When Ga₃PdU₂ in P6/mmm, hexagonal is calculated with DFT-r2SCAN, the net spin moment is 0.4 μB/atom.
When MnPb₄Se₂Te₃ in I4mm, tetragonal (ε_biax = -2.4% in the (001) plane) is calculated with DFT-HSE06 (remark: not the ground state), the a is 4.345 Å, the c is 31.43 Å, the ρ is 7.973 g/cm^3, the avg. NN distance r_NN is 2.979 Å, the shortest center-to-vertex distance in the Mn coordination polyhedron is 2.671 Å and the longest Mn bond length in the first coordination shell is 3.082 Å.
When BaZnBO3F in P-6 is calculated with PBEsol+U, the average high-frequency dielectric constant is 3.031, the n_∞ (orientational average) is 1.741 and the signed birefringence (n_ε − n_ω) is -0.049.
We ran r²SCAN+rVV10 on the In(110)/TaS₃(102̄) interface and found that its ideal work of separation (W_sep) is 0.588 J/m2, its smallest cross-interface atomic separation is 2.70 Å and its work function difference (In minus TaS₃) is -0.610 eV.
We ran r²SCAN+rVV10 on Al₄MnZnSe₈ in P4̄, tetragonal and found that its rms atomic displacement of zinc per Cartesian direction at 298 K is 0.114 Å, its rms atomic displacement of manganese per Cartesian direction at 298 K is 0.116 Å, its rms atomic displacement of aluminum per Cartesian direction at 298 K is 0.102 Å and its rms atomic displacement of selenium per Cartesian direction at 298 K is 0.103 Å.
When BiTaO₄ (bismuth orthotantalate) in P1̄, triclinic is calculated with r²SCAN shifted to the HSE06 gap with spin–orbit coupling, the static refractive index n(0) is 2.32, the electronic contribution to the dielectric constant is 5.39, the index of refraction n for 589 nm light is 2.41, the double refraction at long wavelengths is 0.089, the birefringence at a wavelength of 589 nm is 0.101 and the Abbe number (ν_d) is 20.
We ran DFT-r2SCAN on PtPd₂Ta(1 1 4) in I4/mmm, tetragonal and found that its surface energy per unit area is 2.2 J/m2.
When Au₂Cu₂PtPd₂ in C2/m, monoclinic is calculated with DFT-r2SCAN, the plasma energy ħω_p is 4.13 eV, the root-mean-square Fermi velocity is 4.45 ×10⁵ m/s, the ρ·λ is 16.1 ×10⁻¹⁶ Ω m², the lowest plasma frequency ω_p is 4.02 eV, the ω_p,max is 4.31 eV and the resistivity scaling figure of merit ρλ for the best axis is 14.3 ×10⁻¹⁶ Ω m².
When ReSr₂NaO₆ in P2₁/c, monoclinic is calculated with DFT-r2SCAN, the convex hull distance ΔE_hull is 0.0 meV per atom, the cohesive energy (E_coh) is 5.45 eV per atom, the ρ is 5.92 g/cm^3 and the formation energy per atom including spin-orbit coupling is -2.520 eV per atom.
We ran r²SCAN with spin–orbit coupling on negative charge carriers (e⁻) in Sc₂Ba₂O₅ in Pbam, orthorhombic and found that its Seebeck coefficient α for a doping density of 1e+18/cm³ at 900 K is -678 uV/K, its Seebeck coefficient α for a doping density of 1e+19/cm³ at 900 K is -480 uV/K, its Seebeck coefficient α for a doping density of 1e+20/cm³ at 900 K is -286 uV/K and its Seebeck coefficient α for a doping density of 1e+21/cm³ at 900 K is -113 uV/K.
We ran DFT-r2SCAN on RhLaGe₃ in I4mm, tetragonal and found that its ħω_p,a is 4.0 eV and its c-axis plasma frequency is 4.2 eV.
When CoCuO₃ in R3̄, rhombohedral is calculated with r²SCAN+U, the single-crystal elastic constant C15 is 1.3 GPa.
When AlIn₄Mg₂Sr in R3̄m, rhombohedral is calculated with DFT-r2SCAN, the electron occupation of the 5s subshell per indium atom is 1.4, the occupied In 5s band centre relative to E_F is -5.15 eV, the electron occupation of the 5p subshell per indium atom is 2.5, the occupied In 5p band centre relative to E_F is -2.70 eV, the electron occupation of the 3p subshell per aluminum atom is 2.0 and the occupied Al 3p band centre relative to E_F is -4.24 eV.
When glassy 55.6ZrO₂·33.3TiO₂·11.1La₂O₃ is calculated with r²SCAN+rVV10 (remark: a learned potential made the glass), the mass density is 5.30 g/cm^3.
We ran DFT-PBEsol on Al₄InP₄As in Imm2, orthorhombic (remark: doubtful) and found that its average electron effective mass is 0.37 m0.
When C₆H₂₀CuMnO₁₆ in P1̄, triclinic is calculated with DFT-HSE06, the calculated VBM–CBM gap is 3.7 eV.
When TiHf₂O₆ in P4₂/mnm, tetragonal (600 K) is calculated with DFT-r2SCAN, the heat-carrier mean free path (median) is 5.6 nm, the median group velocity of heat-carrying phonons is 3.2 km s⁻¹ and the median lifetime of heat-carrying phonons is 2.1 ps.
When La₂CuO₄ (lanthanum copper oxide) in Cmce, orthorhombic is calculated with GW (G0W0@r²SCAN), the Z(VBM) is 0.68 and the CBM quasiparticle weight Z is 0.65.
We ran DFT-HSE06 on C on B's site next to C on B's site in BN in F-43m and found that its association energy for Fermi level at the valence band maximum (positive if bound) is -0.81 eV, its association energy for Fermi level in the middle of the gap (positive if bound) is -0.81 eV and its association energy for neutral pair from neutral constituents (positive if bound) is 1.79 eV.
We ran vdW-DF-cx+U on yttrium-site vanadium (site 1 of 2) in cubic yttrium sesquioxide in Ia3̄, cubic (sublattice concentration 1/16) and found that its net spin magnetic moment per cell is 2.001 μ_B and its maximum spin magnetic moment on a single atom is 1.962 μ_B.
When Au₂MgBa₂ in Ibam, orthorhombic is calculated with DFT-r2SCAN, the Fermi-level density of states is 0.51 per eV per atom.
We ran DFT-r2SCAN on AgRbH₂ in I4̄2d, tetragonal and found that its Rb-site V_zz is 0.48 ×10²¹ V/m², its EFG asymmetry (Rb) is 0.00, its Rb NQCC (absolute value) is 1.56 MHz, its max. NQR freq. (Rb) is 0.782 MHz, its Ag-site V_zz is 1.52 ×10²¹ V/m² and its EFG asymmetry (Ag) is 0.00.
We ran r²SCAN+rVV10 on Pb(111) on TiO2(101) (rutile structure) (remark: this method failed a lab check: a work of adhesion's change between two substrates) and found that its separation work is 0.460 J/m2, its adhesion work (no more than twice the surface energy of the metal) is 0.459 J/m2 and its Young–Dupré contact angle is 90.7 °.
We ran r²SCAN+rVV10 on La₄P₃Se in Cmmm, orthorhombic and found that its plasma energy ħω_p is 3.40 eV, its root-mean-square Fermi velocity is 6.97 ×10⁵ m/s, its ρ·λ is 29.9 ×10⁻¹⁶ Ω m², its lowest plasma frequency ω_p is 3.34 eV, its ω_p,max is 3.46 eV and its resistivity scaling figure of merit ρλ for the best axis is 29.0 ×10⁻¹⁶ Ω m².